Within DFT-LDA, Zn2SeS (P3m1) (2 + 2 superlattice) is found to have a calculated band gap of 1.38 eV.
Within revPBE, Ti2SiGe (C2/m) is found to have a density of states within about 0.2 eV of the Fermi level of 0.585 states/eV per atom and a mean Fermi velocity of 3.724 10⁵ m/s.
Within r2SCAN meta-GGA, Au3Cd (P6_3/mmc) is found to have a share of sunlight that a flat surface absorbs of 17 %, a plasmonic quality −ε1/ε2 at 633 nm of 3.66, a reflectance at 633 nm of 89 %, a transmittance of daylight through a film 10 nm thick of 47 %, a contrast of the reflectance between polarisations at 633 nm of 3 points and a ratio of the second-greatest to the greatest of the three principal plasma energies of 0.86.
Within DFT (PBE), BaAu2 (Pnma) is found to have a density of 9.32 g/cm³, an energy above competing phases of 147 meV/atom, a cohesive energy of 3.27 eV/atom and a states at Fermi level of 0.11 per eV per atom.
LiNbSi2P4 (P6_3/mmc) was studied in r²SCAN+rVV10, where its magnetic moment equals 0.00 μB per atom.
Within r2SCAN meta-GGA, HgZnF4 (P2/c) is found to have a Fröhlich coupling α of the electrons of 3.55, a binding of the electrons' large polaron of 130.1 meV, a mean energy of the longitudinal polar phonons of 35 meV, an electronic permittivity behind the polarons of 2.89 and a static permittivity behind the polarons of 12.6.
Within HSE06@PBE, B1 SrS (+1.2% uniaxial strain along [111]) is found to have a calculated band gap of 3.47 eV. Experimentally, unstrained SrS (Fm-3m) has a band gap of 4.1 eV (298 K).
YTe7 (Pm-3m) was studied in r2SCAN meta-GGA, where its calculated band gap equals 0.00 eV.
Within PET-OMat-S+D3(BJ) (machine-learned potential), As2Se3 (C2/m) is found to have a lowest optical phonon at the zone centre (negative if imaginary) of 57.96 cm⁻¹.
Within r2SCAN meta-GGA, KCoSi2O6 (C2/c) is found to have a calculated least direct gap of 1.19 eV.
NaBiF4 (P4/mmm) was studied in r2SCAN meta-GGA, where its formation energy equals -2.75 eV per atom.
PtAg4AlO2 (P-3m1) was studied in r2SCAN meta-GGA, where its density equals 10.34 g/cm³, its energy above competing phases equals 21 meV/atom, its cohesive energy equals 4.40 eV/atom and its states at Fermi level equals 0.19 per eV per atom.
Within r²SCAN+D4, Hg4SeS3 (Pm) is found to have a volume of 25.7 Å³ per atom.
tetragonal PbTiO3 (P4mm) was studied in DFT (PBEsol) (remark: without LO-TO splitting), where its highest zone-center phonon equals 653 cm⁻¹. In experiments on it, the highest zone-centre phonon is 794 cm⁻¹ (tetragonal, single crystal, A1(LO3) mode, Raman).
Within r2SCAN meta-GGA, ScIn2GaN4 (R-3m) is found to have a calculated band gap of 1.75 eV.
Within r2SCAN meta-GGA, CaGa2Bi2 (R-3m) is found to have a density of 6.62 g/cm³, an energy above competing phases of 26 meV/atom, a cohesive energy of 2.84 eV/atom and a states at Fermi level of 0.05 per eV per atom.
rock-salt SrO (Fm-3m) (+1% biaxial strain in the (111) plane) was studied in PBEsol+D3(BJ), where its calculated band gap equals 3.17 eV. When unstrained SrO (Fm-3m) is measured, the band gap is 5.8 eV.
Within r²SCAN+rVV10, Pb2PrI7 (P-1) is found to have a volume of 45.0 Å³ per atom.
Within r²SCAN+U, CoF3 (C222_1) is found to have a density of 4.29 g/cm³ and an energy above competing phases of 19 meV/atom. When CoF3 (phase not stated) is measured, the density is 3.88 g/cm³ (hexagonal crystals).
Within DFT (PBEsol), LiMnSeTe (Cm) (+1.5% uniaxial strain along [100]) (remark: doubtful) is found to have an energy relative to the unstrained cell of 0.631 meV/atom.
rutile-type ZrO2 (P42/mnm) was studied in r2SCAN meta-GGA, where its density equals 5.30 g/cm³, its energy above competing phases equals 62 meV/atom and its cohesive energy equals 7.47 eV/atom. Measurements on ZrO2 (phase not stated) find a density of 5.68 g/cm³ (powder, 298 K) and a cohesive energy of 7.573 eV per atom (heats of formation).
Cs2KCoH6 (Fm-3m) was studied in r2SCAN meta-GGA, where its volume equals 16.2 Å³ per atom.
Within PBEsol+DMFT at 600 K with a fixed double counting, CoNi (P4/nmm) (double counting: fixed, kelvin: 600) is found to have a magnetic ions' share of the states at the poorer edge of the gap by DMFT, taken as 0 if there is no gap or a wide band sets it of 0.0 %.
ZrWN (P3m1) was studied in DFT (PBEsol), where its lowest optical phonon at the zone centre (negative if imaginary) equals 136.7 cm⁻¹.